Computed values

We ran MACE-MPA-0 (machine-learned potential) on Ba₂H₂O₂BrCl (P3m1, #156) ((1,1) superlattice) and found that its Debye characteristic temperature from elastic data is 186.1 K.
When Mg₂Sb (C2/m, #12) is calculated with r2SCAN meta-GGA, the DOS(E_F) is 0.31 per eV per atom.
When Li₂NiMn₂O₆ (Cmce, #64) is calculated with r2SCAN+U, the V_zz at the Li nucleus is 0.132 ×10²¹ V/m², the (V_xx − V_yy)/V_zz at the Li site is 0.29, the absolute value of the nuclear quadrupole coupling constant of lithium is 0.128 MHz, the highest ν_NQR(Li) is 0.065 MHz, the V_zz at the Ni nucleus is -3.49 ×10²¹ V/m² and the (V_xx − V_yy)/V_zz at the Ni site is 0.18.
We ran r2SCAN meta-GGA on ScIrB4 (Pbam) and found that its real part of the dielectric constant at a wavelength of 633 nm is 8.2 and its Im(ε) at 633 nm is 12.
We ran r2SCAN meta-GGA on Gd₂NCl₃(010) (Pbcn, #60) (terminated by 0.5 Cl (out of NCl), with Gd, Cl, NCl₀.₅ (out of NCl) and Cl beneath) and found that its Δz of surface Cl (positive away from the slab center) is -0.21 angstrom.
We ran r2SCAN meta-GGA on ScIn₂GaO₆(011) (Pna2₁, #33) (remark: may be polar) and found that its surface energy is 1.30 J/m².
When ZnAlAsO (Pca2₁, #29) is calculated with r2SCAN meta-GGA, the lowest zone-center optical phonon frequency (negative if imaginary) is 81.08 cm-1.
When LaSeF (P63/mmc) is calculated with a photodiode's simulation (drift-diffusion, with HSE06's gap and AMSET on r2SCAN's bands), the photodiode cut-off frequency is 1.59 GHz, the η × f_3dB is 1.59 GHz, the photodiode saturation current density is 142.1 A/cm² and the QE (λ = 193 nm) is 100 %.
When the β-Al₀.₇₅Ga₁.₂₅O₃/β-Al₀.₇₅In₀.₅Ga₀.₇₅O₃ heterojunction on β-Ga₂O₃(010) is calculated with a dielectric-dependent hybrid + spin-orbit coupling, the barrier height for electrons going from the first layer to the second layer is -0.791 eV, the theoretical band gap E_g of the first layer is 5.781 eV and the theoretical band gap E_g of the second layer is 4.960 eV.
When Fe₇Si₂O₁₂ (C2/c, #15) is calculated with r2SCAN+U, the VB effective density of states at 300 K is 8.5e+19 cm⁻³, the energy offset ΔE to the next same-spin valence band is 0.01 eV and the energy offset to the valence-band maximum of the other spin channel is 0.96 eV.
When NbFeB (P-62m) (double counting: fixed, bands: r2scan, kelvin: 600) is calculated with r2SCAN+DMFT at 600 K with a fixed double counting, the share of the density of states projected onto magnetic ions at the poorer gap edge in dynamical mean-field theory (0 if there is no gap or a wide band sets it) is 0.00 %.
When ZrTaCu (P4/nmm) is calculated with r2SCAN meta-GGA, the plasma frequency is 5.00 eV, the Fermi-surface rms average of v_F is 4.44 ×10⁵ m/s, the product of resistivity and mean free path is 9.14 ×10⁻¹⁶ Ω m², the smallest principal plasma frequency is 3.49 eV, the highest plasma frequency ω_p in any direction is 5.60 eV and the best-axis ρλ is 7.23 ×10⁻¹⁶ Ω m².